formula & space group & system & functional & remark & result \\
\hline
SrPdZn & P-6m2 & - & HSE06 & - & lowest zone-centre optic mode frequency (negative when imaginary) 88.54 1/cm \\
ZrHf2Se & Cmcm & - & r2SCAN & - & volume per atom 20.2 Å³/atom \\
monoclinic C4H6CuN6Na2O4 & #13 & - & r2SCAN+rVV10 & - & electron occupation of the 2p subshell per nitrogen atom 3.2; N 2p-band center vs. VBM (occupied states) -4.78 eV; electron occupation of the 1s subshell per hydrogen atom 0.6; H 1s-band center vs. VBM (occupied states) -5.15 eV \\
trigonal Cd6SSe2Te3 & #156 & - & Stillinger-Weber (force field) & - & volume per atom 30.2 Å³/atom \\
monoclinic AsCuO6Pt & #15 & - & r2SCAN+U & - & plasma frequency 1.17 eV; rms band velocity at the Fermi level 1.39 ×10⁵ m/s; resistivity–mean free path product (ρλ) 53.9 ×10⁻¹⁶ Ω m²; plasma frequency along the direction where it is lowest 1.01 eV; highest plasma frequency ω_p in any direction 1.36 eV; ρλ product along the best axis 42.9 ×10⁻¹⁶ Ω m² \\
triclinic C12H12Cl4N2Pd & #2 & - & HSE06 & - & theoretical E_gap 2.34 eV \\
monoclinic GeNi4Si3 & #11 & - & r2SCAN & - & L* (CIELAB colour) 77; a* -2; CIELAB b* (+ yellow, − blue) 5; chroma (C*_ab) 5 \\
monoclinic K2Ni2O6Te & #12 & - & r2SCAN+U & - & principal component of the electric field gradient at the potassium site -5.28 ×10²¹ V/m²; asymmetry parameter of the electric field gradient at K 0.36; magnitude of C_Q(K) 7.70 MHz; highest-frequency K NQR line 3.93 MHz; principal component of the electric field gradient at the nickel site 0.92 ×10²¹ V/m²; asymmetry parameter of the electric field gradient at Ni 0.30 \\
monoclinic CdPb3SSeTe2 & #8 & - & PET-MAD-S 1.6 (machine-learned potential) & - & heat of formation -0.57 eV per atom \\
orthorhombic As2Pd3Ru & #72 & - & r2SCAN & - & shear modulus 28.5 GPa; elastic modulus 80.3 GPa; Poisson's ratio σ 0.41; density 9.93 g/cm3; bulk modulus 145 GPa; universal anisotropy 5.0 \\
hexagonal CsI3Mg & #194 & p-type carriers & HSE06 + spin-orbit coupling & - & Seebeck coefficient at 300 K and a carrier concentration of 1e+18 cm⁻³ 598 μV K⁻¹; Seebeck coefficient at 300 K and a carrier concentration of 1e+19 cm⁻³ 401 μV K⁻¹; Seebeck coefficient at 300 K and a carrier concentration of 1e+20 cm⁻³ 214 μV K⁻¹; Seebeck coefficient at 300 K and a carrier concentration of 1e+21 cm⁻³ 92 μV K⁻¹ \\
rhombohedral EuI6Pb2 & #166 & - & r2SCAN+rVV10 shifted to the HSE06 gap & - & theoretical absorption onset energy minus bandgap 0.58 eV; direct absorption onset at α = 10 μm⁻¹ 5.08 eV; direct optical absorption coefficient α at λ = 589 nm 0.00 per μm; η_max of an ideal 0.5 μm thick solar cell (direct transitions only) 6.7 % \\
cubic AgHfMgPd & #216 & - & r2SCAN & - & free-carrier plasma energy without interband screening 5.27 eV; lowest plasmon excitation energy 12.21 eV; quasi-static Q_LSPR (−ε_1/ε_2) at 633 nm 0.30; fraction of incident sunlight absorbed by an opaque specimen 38 %; fraction of daylight transmitted by a 10-nm-thick film 43 %; mean interband ε″ (800–2500 nm) 30 \\
tetragonal LaVO4 & I41/amd & -2% uniaxial strain along [100] & TPSS & doubtful & hole effective mass m_h* harmonically averaged over directions 1.486 m_0 \\
orthorhombic O6PuU2 & #71 & - & r2SCAN+U shifted to the HSE06 gap & - & theoretical absorption onset energy minus bandgap 0.11 eV; direct absorption onset at α = 10 μm⁻¹ 1.04 eV; direct optical absorption coefficient α at λ = 589 nm 5.3 per μm; η_max of an ideal 0.5 μm thick solar cell (direct transitions only) 26.5 % \\
hexagonal GdInNi & #189 & - & r2SCAN & - & μ_0M_s 1.42 T; DOS spin polarization at E_F -4 % \\
P63/mmc C(0001) on C2/m TaAs2(20-1) & - & - & r2SCAN+rVV10 & - & work of separation W_sep 0.371 J/m2; shortest nearest-neighbour distance across the interface 3.44 Å; ΔΦ (C relative to TaAs2) -0.794 eV \\
TlCr3Se5 & C2/m & - & r2SCAN & - & spin splitting between the valence band edges 0.22 eV; CBM offset between the two spin channels 0.08 eV \\
rhombohedral Cs8IIn11 & #167 & - & r2SCAN+rVV10 & - & volume per atom 43.8 Å³/atom \\
orthorhombic PtGe2 (010)/rhombohedral CuFeO2 (01-12) & - & - & r2SCAN+rVV10 & this method failed a lab check: work of separation & work of separation W_sep 1.40 J/m2 \\
orthorhombic Cu2GeS3 & #44 & - & HSE06 + spin-orbit coupling & - & undoped conductivity σ divided by scattering time τ at 600 K 0.017 ×10¹⁸ per Ω m s; undoped conductivity σ divided by scattering time τ at 900 K 0.25 ×10¹⁸ per Ω m s \\
trigonal ClKO3 & #156 & - & r2SCAN & - & magnetization M 0.00 μB/atom \\
tetragonal C4HgN4S4Zn & #82 & - & r2SCAN & - & magnitude of C_Q(S) 33.0 MHz; highest-frequency S NQR line 17.9 MHz \\
tetragonal B2Fe5GaSc2 & #127 & - & r2SCAN & - & log-log slope of magnetic moment versus volume 1.59; bulk modulus 139 GPa \\